orthorhombic PtBr₂F₂ in Pmna
functional: rev-vdW-DF2
net magnetic moment per formula unit: 0.00 μB

monoclinic AgZnGaTe₃ in Cm
functional: r2SCAN+rVV10
net magnetic moment per formula unit: 0.00 μB

tetragonal GeAs₂Te₄ in P4₂/m
functional: r2SCAN+rVV10
net magnetic moment per formula unit: 0.00 μB

monoclinic Pt₄AgAu in C2/m
functional: DFT-r2SCAN
remark: the magnetic order is undecided
net magnetic moment per formula unit: 0.81 μB

rhombohedral Ni₂Cu₂Zn in R-3m
functional: DFT-r2SCAN
remark: another spin order may be lower
net magnetic moment per formula unit: 1.22 μB

tetragonal V₅S₄ in I4/m
functional: DFT (LDA)
net magnetic moment per formula unit: 0.00 μB

gamma-In₂S₃ in P-3m1
functional: r2SCAN+rVV10
net magnetic moment per formula unit: 0.00 μB

La3Au3As4 in C2/m
functional: DFT-r2SCAN
net magnetic moment per formula unit: 0.00 μB

monoclinic Fe₇Si₂O₁₂ in C2/c
functional: DFT (LDA)
net magnetic moment per formula unit: 27.56 μB

perovskite CuSeO₃ in Pnma
functional: r2SCAN+U+rVV10
net magnetic moment per formula unit: 1.0 μB

monoclinic GdC₂ in C2/m
functional: DFT-HSE06
remark: another spin order may be lower
net magnetic moment per formula unit: 7.00 μB

tetragonal Au₄MnO₄ in I-42m
functional: DFT-PBE
remark: another spin order may be lower
net magnetic moment per formula unit: 0.71 μB

cubic In₄SbAs₃ in P-43m
functional: r2SCAN+rVV10
net magnetic moment per formula unit: 0.00 μB

tetragonal MnW₃V₈ in P-4m2
functional: DFT-r2SCAN
remark: another spin order may be lower
net magnetic moment per formula unit: 2.35 μB

rhombohedral KNa(CN)₂ in R-3m
functional: r2SCAN+rVV10
net magnetic moment per formula unit: 0.00 μB

rhombohedral LiIrS₂ in R-3m
functional: r2SCAN+rVV10
net magnetic moment per formula unit: 0.00 μB

LiAg3Ir2O6 in C2/m
functional: DFT-r2SCAN
net magnetic moment per formula unit: 2.00 μB

orthorhombic Pd₆In₅ in Immm
functional: DFT-r2SCAN
net magnetic moment per formula unit: 0.00 μB

orthorhombic Li₄Hg₁₆Zn₁₃Mn₂Se₃₂ in Cmm2
functional: r2SCAN+rVV10
remark: the magnetic order is undecided
net magnetic moment per formula unit: 0.00 μB

rhombohedral La₃Ni₄O₁₂ in R-3c
functional: DFT-r2SCAN
net magnetic moment per formula unit: 1.00 μB

rhombohedral Li₃AsSe₃ in R3c
functional: DFT-r2SCAN
net magnetic moment per formula unit: 0.00 μB

rhombohedral Li₅Al₆H₄ in R-3m
functional: DFT-r2SCAN
net magnetic moment per formula unit: 0.00 μB

triclinic MnNb₃(PO₄)₆ in P1
functional: r2SCAN+U
net magnetic moment per formula unit: 4.00 μB

orthorhombic BaEr₂PdO₅ in Immm
functional: DFT-PBEsol
remark: another spin order may be lower
net magnetic moment per formula unit: 4.69 μB